Computed values

r²SCAN gives GaAlAsSb (Pmm2, orthorhombic) a d_max from Sb to its first coordination shell of 2.635 Å.